crystal & symmetry & system & theory & remark & result \\
\hline
SrY$_2$Se$_3$ & P-3m1 & - & r2SCAN+rVV10 & - & field gradient Vzz (Sr) -1.40 ×10²¹ V/m²; field gradient's asymmetry (Sr) 0.00; quadrupole coupling size (Sr) 10.3 MHz; highest NQR line (Sr) 1.72 MHz; field gradient Vzz (Y) 0.25 ×10²¹ V/m²; field gradient's asymmetry (Y) 0.00 \\
SrLa$_2$S$_2$F$_4$ & I4/mmm & lanthanum vacancy & HSE & - & transition level above valence band (+3/+1) 0.66 eV; transition level below conduction band (+3/+1) 2.08 eV; transition level above valence band (+1/-1) 1.28 eV; transition level below conduction band (+1/-1) 1.47 eV; transition level above valence band (-1/-3) 1.57 eV; transition level below conduction band (-1/-3) 1.18 eV \\
ordered Cs$_{0.5}$Rb$_{0.5}$CuF$_4$ & I-4 & - & r²SCAN & - & formation energy -2.15 eV/atom \\
rock-salt SnSb & Fm-3m & - & r2SCAN, intrinsic part, bands filled at 300 K & - & spin Hall conductivity in r2SCAN with the spin along its own flow 0 ħ/e S/cm; spin Hall conductivity in r2SCAN 114 ħ/e S/cm \\
Nb$_6$VPd & I4/mmm & - & r2SCAN+SOC & - & density of states within about 0.2 eV of the Fermi level 0.907 states/eV per atom \\
BeCd2Te2Se & Cm & - & GGA-PBEsol & - & volume 28.0 Å³/atom \\
Co$_4$Rh & I4/m & +2% biaxial strain in the (001) plane & PBEsol+SOC & - & net magnetic moment 1.53 μB/atom \\
Ca$_2$ZnP$_2$ & Cmc2$_1$ & - & HSE & - & calculated band gap 1.71 eV \\
WCoRuIr & Pmmm & - & r²SCAN & - & nearest neighbours (Co–Ir) 2.65 Å; nearest neighbours (W–Ru) 2.65 Å \\
ordered PbSe$_{0.5}$S$_{0.25}$Te$_{0.25}$ & Cm & +1% uniaxial strain along [001] & GGA-PBEsol & - & lowest optical phonon at the zone centre (negative if imaginary) 34.46 cm⁻¹ \\
ZrMo$_2$O$_8$(001) [C2/c]/SrTiO$_3$(110) [Pm-3m] & - & - & r2SCAN+rVV10 with HSE06 band edges & - & valence offset (film less substrate) -0.66 eV; conduction offset (film less substrate) 0.33 eV \\
TiSnS$_4$ & P-3m1 & +2.25% biaxial strain in the (0001) plane & HSE06+D3(BJ) & - & calculated smallest direct gap 1.307 eV \\
LiLa$_2$TaO$_6$ & R-3 & - & GGA-PBEsol & without LO-TO splitting & highest zone-center phonon frequency 748 cm-1 \\
BaSr2CrF8 & P-1 & - & r2SCAN+U & - & Curie temperature 1.3 K; mean field temperature 6.6 K; Curie Weiss temperature 6.6 K; magnon bandwidth 1.7 meV; spin wave stiffness 0.58 meV Å²; exchange stiffness 0.00 pJ/m \\
MgCu$_2$GeSe$_4$ & I-42m & - & LDA+U & - & calculated smallest direct gap 0.363 eV \\
C2/m CuAl(10-1) on C2/c Y2SiO5(11-1) & - & - & r2SCAN+rVV10 & this method failed a lab check: work of separation & work of separation 1.54 J/m² \\
AgCu2Al2 & P4/mbm & (100) surface, 10.7 Å film & GGA-PBEsol & - & surface energy 1.28 J/m2 \\
GdSbTe$_3$ & R3m & - & r2SCAN+rVV10 & - & volume 33.7 Å³/atom \\
C$_{10}$H$_{12}$CdN$_4$O$_4$ & P-1 & nitrogen vacancy, site 2i at 0.23 0.12 0.24, in equilibrium with the phases into which the crystal would decompose & r2SCAN+rVV10 with HSE06 band edges & - & formation energy with Fermi level in mid gap 2.37 eV \\
Y$_3$MnO$_6$ & Cmc2$_1$ & - & r2SCAN+U & without LO-TO splitting & highest zone-center phonon frequency 636 cm-1 \\
cesium ruthenium chloride Cs₂RuCl₆ & Fm-3m & - & r2SCAN+rVV10 and HSE06 & - & electronic permittivity 3.22; ionic permittivity 1.89; refractive index 1.80; birefringence 0.000; reflectance below the gap 0.081; electronic polarisability 26.3 Å³ per formula unit \\
ScZrCoPt & F-43m & - & r²SCAN & - & states at Fermi level with spin-orbit coupling 0.51 per eV per atom; cohesive energy with spin-orbit coupling 5.59 eV/atom \\
Pb$_4$SnS$_5$ & C2/m & - & HSE & - & density 7.026 g/cm³; mean distance to the nearest neighbour 2.948 Å; lattice constant a 13.93 Å; lattice constant b 4.199 Å; lattice constant c 10.29 Å; β of the conventional cell 119.5 ° \\
RbZnRuCl6 & P312 & - & r2SCAN+rVV10 & - & formation energy -1.34 eV/atom \\
TaNiPd & Cmcm & - & r²SCAN & metallic, and in good metals electrons carry most of the heat & bulk over shear modulus 3.33; longitudinal sound speed 4.82 km/s; transverse sound speed 2.23 km/s; mean sound speed 2.52 km/s; Debye temperature 310 K; minimum lattice thermal conductivity 0.88 W/(m K) \\
Mg$_2$SnHg$_3$Se$_3$Te$_3$ & Cm & on the lattice of Mg2ZnHg3Se3Te3 & HSE & - & lowest optical phonon at the zone centre (negative if imaginary) 21.28 cm⁻¹ \\
YGe & Pnma & - & r²SCAN & - & elastic constant (C11) 158 GPa; elastic constant (C12) 61.4 GPa; elastic constant (C13) 43.4 GPa; elastic constant (C22) 159 GPa; elastic constant (C23) 31.9 GPa; elastic constant (C33) 180 GPa \\
TiMn$_2$GaC$_2$ & P6$_3$/mmc & - & r²SCAN & - & states at the Fermi level 0.40 per eV per atom \\
ordered VTe$_{0.5}$Se$_{1.5}$ & P-6m2 & - & r2SCAN+rVV10 & - & states at the Fermi level per eV per atom of its element (V 3d) 0.27; states at the Fermi level per eV per atom of its element (Te 5s) 0.00; states at the Fermi level per eV per atom of its element (Te 5p) 0.082; states at the Fermi level per eV per atom of its element (Se 4p) 0.012 \\
Ca$_3$AlN$_3$ & Cmce & - & r²SCAN & - & highest phonon frequency 710 cm-1; highest longitudinal phonon frequency at gamma 710 cm-1; mean phonon frequency 335 cm-1; Debye temperature of the mean phonon frequency 642 K; widest phonon gap 25 cm-1; zero point energy 62.2 meV/atom \\
TiTaNb2 & F-43m & on the lattice of TiTaW2 & r2SCAN+SOC & - & calculated band gap 0.00 eV \\
Ca3TeO6 & P21/c & - & HSE & - & calculated least direct gap 5.75 eV; calculated band gap with spin-orbit coupling 5.46 eV; calculated least direct gap with spin-orbit coupling 5.75 eV \\